DFT (r2SCAN) run on InNa2S4Sc in P2/m, #10 finished: scandium 3d occupation number per atom = 1.5, indium 5s occupation number per atom = 0.9, DOS-weighted average of E − E_VBM over occupied In 5s states = -5.77 eV, indium 5p occupation number per atom = 1.6, sulfur 3p occupation number per atom = 4.9, DOS-weighted average of E − E_VBM over occupied S 3p states = -1.69 eV